First-principles data

YNb2Ni9 (space group R-3m) / DFT (r2SCAN) / Vzz(Y) 4.59 ×10²¹ V/m² / (Vxx − Vyy)/Vzz at the Y site 0.00 / Vzz(Nb) 4.20 ×10²¹ V/m² / (Vxx − Vyy)/Vzz at the Nb site 0.00 / unsigned quadrupole coupling constant (QCC) of Nb 32.5 MHz / highest Nb NQR frequency 5.41 MHz
Li3YSe3 (space group R-3) / DFT (r2SCAN) / Vzz(Se) 3.09 ×10²¹ V/m² / (Vxx − Vyy)/Vzz at the Se site 0.86
CsFe3(SeO3)2F6 (space group P-3m1) / r2SCAN+U / Vzz(O) 13.5 ×10²¹ V/m² / (Vxx − Vyy)/Vzz at the O site 0.27 / unsigned quadrupole coupling constant (QCC) of O 8.38 MHz / highest O NQR frequency 2.48 MHz / Vzz(F) 11.8 ×10²¹ V/m² / (Vxx − Vyy)/Vzz at the F site 0.07
LiCuZrTe3 (space group C2/m) / r2SCAN+rVV10 / Vzz(Li) -0.118 ×10²¹ V/m² / (Vxx − Vyy)/Vzz at the Li site 0.20 / unsigned quadrupole coupling constant (QCC) of Li 0.114 MHz / highest Li NQR frequency 0.057 MHz / Vzz(Cu) 3.92 ×10²¹ V/m² / (Vxx − Vyy)/Vzz at the Cu site 0.38
Tl2Cr2GeS6 (space group C2/m) / DFT (r2SCAN) / Vzz(Ge) -0.89 ×10²¹ V/m² / (Vxx − Vyy)/Vzz at the Ge site 0.97 / unsigned quadrupole coupling constant (QCC) of Ge 4.24 MHz / highest Ge NQR frequency 0.649 MHz
Mn6GeSi (space group P4/mmm) / DFT (r2SCAN) / Vzz(Ge) 1.31 ×10²¹ V/m² / (Vxx − Vyy)/Vzz at the Ge site 0.00 / unsigned quadrupole coupling constant (QCC) of Ge 6.21 MHz / highest Ge NQR frequency 1.03 MHz / Vzz(Si) 0.00 ×10²¹ V/m²
BaTe3 (space group P-421m) / r2SCAN+rVV10 / Vzz(Ba) -1.55 ×10²¹ V/m² / (Vxx − Vyy)/Vzz at the Ba site 0.00 / unsigned quadrupole coupling constant (QCC) of Ba 8.83 MHz / highest Ba NQR frequency 4.41 MHz
LaMgCu2Al (space group I-4m2) / DFT (r2SCAN) / Vzz(La) 6.31 ×10²¹ V/m² / (Vxx − Vyy)/Vzz at the La site 0.00 / unsigned quadrupole coupling constant (QCC) of La 31.4 MHz / highest La NQR frequency 6.74 MHz / Vzz(Mg) -0.07 ×10²¹ V/m² / (Vxx − Vyy)/Vzz at the Mg site 0.00
LaMgCu2Zn (space group I-4m2) / DFT (r2SCAN) / Vzz(Zn) -3.27 ×10²¹ V/m² / (Vxx − Vyy)/Vzz at the Zn site 0.00 / unsigned quadrupole coupling constant (QCC) of Zn 9.64 MHz / highest Zn NQR frequency 2.89 MHz
Sr3Cr2HfO9 (space group C2) / r2SCAN+U / Vzz(Cr) -6.79 ×10²¹ V/m² / (Vxx − Vyy)/Vzz at the Cr site 0.22 / unsigned quadrupole coupling constant (QCC) of Cr 24.6 MHz / highest Cr NQR frequency 12.4 MHz / Vzz(Hf) 3.95 ×10²¹ V/m² / (Vxx − Vyy)/Vzz at the Hf site 0.97
LaRhIrSnP (space group P4/nmm) / DFT (r2SCAN) / Vzz(La) -5.10 ×10²¹ V/m² / (Vxx − Vyy)/Vzz at the La site 0.00 / unsigned quadrupole coupling constant (QCC) of La 25.4 MHz / highest La NQR frequency 5.44 MHz / Vzz(Rh) -2.55 ×10²¹ V/m² / (Vxx − Vyy)/Vzz at the Rh site 0.00
ZnSO4 (space group I-4) / DFT (r2SCAN) / Vzz(Zn) 0.95 ×10²¹ V/m² / (Vxx − Vyy)/Vzz at the Zn site 0.00 / unsigned quadrupole coupling constant (QCC) of Zn 2.79 MHz / highest Zn NQR frequency 0.838 MHz / Vzz(S) -0.44 ×10²¹ V/m² / (Vxx − Vyy)/Vzz at the S site 0.00